Calculated properties

formula  space group  case  method  result
ordered Hf0.75Ti0.25O2  Immm  -  DFT-r2SCAN  lowest optical phonon at the zone centre (negative if imaginary) 61.34 cm⁻¹; mean electronic relative permittivity 4.952; long-wavelength refractive index (mean over directions) 2.225
intermetallic TaMnIrAl  F-43m  -0.75% uniaxial strain along [111]  DFT (LDA)  lowest optical phonon at the zone centre (negative if imaginary) 174.0 cm⁻¹
ordered Ga0.5Al0.5P0.75Sb0.25  C2  at 6 GPa  DFT-r2SCAN  lowest optical phonon at the zone centre (negative if imaginary) 89.86 cm⁻¹
GeC  P-6m2  -1% biaxial strain in the (0001) plane  GFN1-xTB (tight binding)  lowest optical phonon at the zone centre (negative if imaginary) 93.62 cm⁻¹
BaAg2TiF8 (barium silver titanium fluoride)  P2/m  -1.5% biaxial strain in the (100) plane  DFT-r2SCAN  lowest optical phonon at the zone centre (negative if imaginary) 42.73 cm⁻¹; mean electronic relative permittivity 2.799; long-wavelength refractive index (mean over directions) 1.673
ZrIrGe  P-6m2  -  vdW-DF-cx  lowest optical phonon at the zone centre (negative if imaginary) 113.1 cm⁻¹
ordered TiIn0.5Ga0.5  P4/mmm  -  DFT-HSE06  lowest optical phonon at the zone centre (negative if imaginary) 104.2 cm⁻¹
SrGe2S3  P-3m1  -  optB88-vdW  lowest optical phonon at the zone centre (negative if imaginary) -78.77 cm⁻¹